Simulation summary

Calculations on C5H4Br2OS2 (C2/c, No. 15) (pressurized to 1 GPa) with rVV10 (remark: doubtful: the result may have an error that comes from the set-up or the analysis) yield an electron effective mass of 1.40 m₀. Calculations on K2SnBr6 (potassium hexabromostannate(IV)) (I4/m, No. 87) (constrained to the K2GeBr6 lattice) with LAK yield an electron effective mass of 0.48 m₀. With r²SCAN, we obtain for NaNbO3 (sodium niobium oxide) (Pnma, No. 62) an electron effective mass of 0.54 m₀. Calculations on scheelite-type BaMoO4 (I41/a) with r²SCAN yield an electron effective mass of 3.30 m₀. With r²SCAN, we obtain for half-Heusler TiNiGe (under uniaxial strain of +1.6% in the [111] direction) an electron effective mass of 0.95 m₀. With r²SCAN, we obtain for Nd4Zr3TiO14 (R-3m) an electron effective mass of 3.30 m₀. Calculations on C11H9BrN2O2 (P-1, No. 2) with r²SCAN+rVV10 yield an electron effective mass of 4.70 m₀. Calculations on NaMg2InF8 (Cmmm, No. 65) with r²SCAN yield an electron effective mass of 0.67 m₀. With HSE06 with spin-orbit coupling where it matters, over all directions, we obtain for MgZn2S3 (Cmc21, No. 36) an electron effective mass of 0.24 m₀. Calculations on Dy(SeO3)Cl (Pnma, No. 62) with r²SCAN yield an electron effective mass of 3.80 m₀. With PBEsol, we obtain for MgPbZnSe3 (P3m1) an electron effective mass of 0.57 m₀. Calculations on tetragonal CaTiO3 (I4/mcm) (+0.8% uniaxial strain along [100]) with r²SCAN (remark: doubtful) yield an electron effective mass of 0.87 m₀. With r²SCAN, we obtain for MgZn6S6Se (R3m, No. 160) an electron effective mass of 0.19 m₀. With r²SCAN, we obtain for CuHPO4 (copper(II) hydrogen phosphate) (R-3, No. 148) an electron effective mass of 13.00 m₀. Calculations on Cs2SnGeI6 (R3m, No. 160) (superlattice period 2 + 2) with LAK yield an electron effective mass of 0.07 m₀. Calculations on Ba3CrN4 (Pbca) with r²SCAN yield an electron effective mass of 1.10 m₀. With r²SCAN+U, we obtain for CaNiMoO(PO4)2 (Pnma, No. 62) an electron effective mass of 21.00 m₀. With r²SCAN+rVV10, we obtain for Rb6HCl2F3 (C2/m, No. 12) an electron effective mass of 1.30 m₀. With r²SCAN+rVV10, we obtain for SrCaI4 (P2/m, No. 10) an electron effective mass of 0.67 m₀. Calculations on CuAgSiSe3 (P21) with r²SCAN yield an electron effective mass of 0.13 m₀. Calculations on NbO(AsO4) (Pna21, No. 33) with r²SCAN yield an electron effective mass of 1.20 m₀. Calculations on Li2BaSiSSe3 (Cm, No. 8) with r²SCAN yield an electron effective mass of 0.41 m₀. With r²SCAN+rVV10, we obtain for C6H7O2P (Pna21, No. 33) an electron effective mass of 2.80 m₀. With PBEsol, we obtain for wakefieldite (yttrium vanadate) an electron effective mass of 1.10 m₀. With r²SCAN, we obtain for RaSrCaMoO6 (F-43m, No. 216) an electron effective mass of 0.95 m₀. With r²SCAN, we obtain for NaLiPbF6 (P-31c, No. 163) an electron effective mass of 1.10 m₀. Calculations on KTlO2 (P-3m1, No. 164) with rMGGAC yield an electron effective mass of 0.34 m₀. Calculations on CsCuO2 (Cmcm, No. 63) with r²SCAN yield an electron effective mass of 2.20 m₀. With r²SCAN+rVV10, we obtain for KBa4As3O (I4/mcm, No. 140) an electron effective mass of 0.96 m₀. Calculations on Rb2MgHf2Se6 (C2/m) with r²SCAN+rVV10 yield an electron effective mass of 0.77 m₀. Calculations on Y3Ga5HfO14 (P321, No. 150) with r²SCAN yield an electron effective mass of 0.42 m₀. Calculations on TbErAg2Se4 (Cmm2, No. 35) with r²SCAN yield an electron effective mass of 0.45 m₀.